Calculated properties

| crystal | space group | functional | result |
|---|---|---|---|
| K2Ge3Br8 | C2/m | r²SCAN+rVV10 | normalized first moment of the occupied Br 4p projected density of states about the VBM -2.04 eV |
| indium vanadium bromide (InVBr3) | Pnma, No. 62 | r²SCAN+U+rVV10 | normalized first moment of the occupied Br 4p projected density of states about the VBM -3.41 eV |
| calcium silver uranium selenide (Ca2Ag3USe6) | C2/m, No. 12 | r²SCAN+rVV10 | normalized first moment of the occupied Se 4p projected density of states about the VBM -2.37 eV |
| rubidium bismuth magnesium selenide (RbBiMgSe3) | P21/m, No. 11 | r²SCAN+rVV10 | normalized first moment of the occupied Se 4p projected density of states about the VBM -1.61 eV |